DFT results

Calculations on RuIr3 (space group I4/mmm) with r²SCAN yield a volume of 14.0 Å³ per atom.
With HSE06, we obtain for KCrF4 (space group Cmcm) a calculated least direct gap of 4.98 eV.